| Formula | Space group | Case | Functional | Remark | Result |
|---|---|---|---|---|---|
| Ga(001) (Cmce)/CuAl2(101) (I4/mcm), fit 4 | - | - | r2SCAN+rVV10 | - | work of separation per unit area 1.70 J/m²; minimum atom–atom distance between film and substrate 2.47 Å; CPD -0.477 eV |
| Sn2Sb2Te5 | P-3m1 | - | r2SCAN+rVV10 | - | theoretical density 6.373 g cm⁻³; mean nearest-neighbour (NN) spacing 3.075 Å; unit cell dimension a 4.365 Å; c 17.67 Å; avg. NN distance at the Sb site (6 neighbors) 3.102 Å |
| alpha-tin | - | +4.5% equibiaxial strain in (001), other strain components zero | GFN1-xTB (tight binding) | - | ΔE vs. the undeformed cell 50.53 meV atom⁻¹; direction-averaged in-plane stress σ_ip (positive for tension) 4.758 GPa |
| CrPSeS3 | C2/m | - | r2SCAN+rVV10 | - | bandgap pressure coefficient α_P -32.1 meV/GPa; calculated volume deformation potential of the band gap a_V 0.84 eV; calculated dE_g^dir/d ln V 0.84 eV; log-log slope of magnetic moment versus volume 0.17; inverse volume compressibility 26.2 GPa |
| YbAg3Cl6 | P-1 | - | HSE06 | - | calculated energy gap 2.2 eV |
| Ba4HfTi3O12 | I4mm | - | r2SCAN with the gap of HSE06, with independent particles | - | film extinction coefficient at 532 nm 0.00; film refractive index at 532 nm 2.26 |
| Sr2FeAlO6 | P4/mmm | temperature: 600 K | r2SCAN+U | metallic, and in good metals electrons carry most of the heat; the lattice part leaves out scattering by electrons, so may be too high | lattice thermal conductivity 3.8 W/m·K; isotopically pure lattice thermal conductivity 3.8 W/m·K; lattice thermal conductivity κ_L for 100 nm grains 3.3 W/m·K; thermal diffusivity due to phonons 1.1 mm²/s; isochoric heat capacity per unit volume 3.53 MJ/(m³ K); heat-capacity-weighted anharmonic linewidth-to-frequency ratio in percent 5.6 |
| diyttrium carbide electride | R-3m | [11-20], [1-100] shear strain component = +3% | HISS | - | density of states within about 0.2 eV of the Fermi energy 0.378 states/eV per atom; average band velocity magnitude at E_F 2.018 10⁵ m/s; ΔE vs. the undeformed cell 4.392 meV atom⁻¹; shear stress σ_s 2.022 GPa |
| AlIn3Br12 | C2 | +0.8% biaxial strain in the (100) plane | PET-MAD-S 1.6+D3(BJ) (machine-learned potential) | - | ΔE vs. the undeformed cell 0.670 meV atom⁻¹; direction-averaged in-plane stress σ_ip (positive for tension) 0.437 GPa |
| LuTc4Ge2 | Cmmm | - | r2SCAN | - | imaginary dielectric function ε_2 (interband only) at 3 eV 33; imaginary dielectric function ε_2 (interband only) at 5 eV 12 |
| LaGaOSe2 | Pca21 | neutral Li interstitial, 40-atom cell | r2SCAN | - | maximum displacement of a host atom from its unrelaxed position 0.411 Å |
| EuMnSbF | P4/nmm | - | r2SCAN | the magnetic order is undecided | magnetic moment per atom 0.0 μB/atom |
| RbGaSbH | P3m1 | - | PBEsol | without LO-TO splitting | top zone-centre optical mode 1561 1/cm |
| WNi | Pmma | - | PBEsol | - | theoretical density 15.60 g cm⁻³; mean nearest-neighbour (NN) spacing 2.585 Å; unit cell dimension a 4.252 Å; lattice constant b 2.631 Å; c 4.615 Å; avg. NN distance at the Ni site (12 neighbors) 2.625 Å |
| monoclinic HfO2 | P21/c | Ca on Hf's site next to a vacancy of O | r2SCAN | - | ΔE relative to the closest pair (lowest found, q = 0, d = 4.87 Å) 0.96 eV; ΔE relative to the closest pair (lowest found, q = 0, d = 4.98 Å) 0.97 eV |
| Mg4Ag5In | P4/mmm | - | r2SCAN | - | elastic shear modulus 27 GPa; Young's modulus 73 GPa |
| rutile GeO2 | P42/mnm | Sb on Ge's site next to Sb on Ge's site | r2SCAN | - | ΔE relative to the closest pair (lowest found, q = +2, d = 4.41 Å) -0.21 eV |
| NiIr2Te4 | Fd-3m | - | r2SCAN | - | number of 5p electrons per tellurium atom in filled states 4.1; occupied Te 5p band center relative to the Fermi level -4.09 eV |
| Pmn21 Cu2HgSiS4(010) on Fm-3m CsH(100) | - | - | r2SCAN+rVV10 | - | work of separation per unit area 0.38 J/m²; minimum atom–atom distance between film and substrate 1.55 Å; interface dipole potential 1.30 eV |
| BaPd(010) (Cmcm)/MgGeO3(110) (C2/c) | - | - | r2SCAN+rVV10 | - | minimum atom–atom distance between film and substrate 2.54 Å; interface dipole potential -1.56 eV |
| CaLaMnNbO6 | Pc | - | r2SCAN+U | - | electron m* at 5° relative to the a–b plane normal 14 m0; m_e* along b 20 m0 |
| K2NdP5O15 | Cc | - | r2SCAN | signs depend on the cell's orientation | piezoelectric strain coefficient d11 -4.9 pC/N; piezoelectric strain coefficient d12 2.4 pC/N; piezoelectric strain coefficient d13 2.4 pC/N; piezoelectric strain coefficient d15 -0.8 pC/N; piezoelectric strain coefficient d24 1.6 pC/N; piezoelectric strain coefficient d26 3.3 pC/N |
| ZrTiCo2 | Fm-3m | - | r2SCAN | - | 4d-projected local density of states at the Fermi level per eV per zirconium atom 0.57; 3d-projected local density of states at the Fermi level per eV per titanium atom 0.80; 3d-projected local density of states at the Fermi level per eV per cobalt atom 0.20 |
| LaRuIrP2 | P4/nmm | - | r2SCAN | - | free-carrier plasma energy without interband screening 3.67 eV; minimum principal-axis bare plasma energy ħω_p,min 2.21 eV; lowest plasmon frequency 18.51 eV; total solar absorptance of an opaque surface 51 %; VLT (10 nm film) 31 %; energy width ΔE of the hyperbolic window 0.00 eV |